Simulation summary

## monoclinic FeCoSb4 [P2/m, monoclinic]
r²SCAN results
net moment per formula unit: 0.13 μB

## rhombohedral Li4CuCl5 [R3m, rhombohedral]
r2SCAN+rVV10 results
net moment per formula unit: 0.00 μB

## orthorhombic Tl3In2O5(OH)5 [Pmn21, orthorhombic]
r2SCAN+rVV10 results
net moment per formula unit: 0.00 μB

## orthorhombic Ti2SnSb3 [Fmm2, orthorhombic]
r²SCAN results
net moment per formula unit: 0.00 μB

## Pd2Al2Si [P-3m1]
r²SCAN results
net moment per formula unit: 0.00 μB

## YMn2Ga2C [P4/mmm]
HISS results
remark: other calculations of this phase find no net moment
net moment per formula unit: 6.17 μB

## cubic thallium tantalum selenide [I-43m, cubic]
r2SCAN+rVV10 results
net moment per formula unit: 0.00 μB

## tetragonal BaVNiP2 [I-4m2, tetragonal]
mTASK results
net moment per formula unit: 1.21 μB

## rhombohedral Zr2Ti2Mo [R-3m, rhombohedral]
r²SCAN results
net moment per formula unit: 0.00 μB

## tetragonal dinickel nitride [P4/mmm, tetragonal]
r²SCAN results
net moment per formula unit: 0.00 μB

## Y2CoIn6 [Cmmm]
r²SCAN results
net moment per formula unit: 0.00 μB

## MgCoFe2B [P4/mmm]
SCAN results
remark: another spin order may be lower
net moment per formula unit: 5.86 μB

## tetragonal YBiTe [P4/nmm, tetragonal]
GGA-PBE results
net moment per formula unit: 0.00 μB

## tetragonal Gd4BiSbO4 [P4/mmm, tetragonal]
PBEsol+SOC results
remark: another spin order may be lower
net moment per formula unit: 27.71 μB

## Sr2CoZnO2Se2 [P3m1]
LC-ωPBE results
remark: not the ground state
net moment per formula unit: 3.00 μB

## BaCO3 [R3m]
r²SCAN results
net moment per formula unit: 0.00 μB